r²SCAN+U run on GaMoF6 (R-3, no. 148), at T = 300 K finished: frequency below which heat is carried (50%) = 63 cm-1, frequency below which heat is carried (90%) = 157 cm-1
r²SCAN+rVV10 run on Sr2MnAs2 (Ibam, no. 72), at T = 600 K finished: frequency below which heat is carried (50%) = 47 cm-1, frequency below which heat is carried (90%) = 118 cm-1
r²SCAN run on Na2Ca2(CO3)3 (Amm2, no. 38), at T = 300 K finished: frequency below which heat is carried (50%) = 72 cm-1, frequency below which heat is carried (90%) = 226 cm-1
r²SCAN+rVV10 run on BaGaAlSe4 (P4/nbm), at 600 K finished: frequency below which heat is carried (50%) = 41 cm-1, frequency below which heat is carried (90%) = 132 cm-1